DFT results

compound  symmetry  theory  ΔE_RPA = E(FM) − E(lowest antiparallel order) [meV per magnetic atom]
Rb3Mn2F7  I4/mmm  derived from the RPA on the spins' coupling (on r2SCAN+U's orbitals)  20
monoclinic La₆Cr₆O₁₇  C2  derived from the RPA on the spins' coupling (on r2SCAN+U's orbitals)  182